Computed values

Within r2SCAN+rVV10, C22H32NiO4P2S4 (P-1, #2) is found to have a formation energy of -0.25 eV/atom.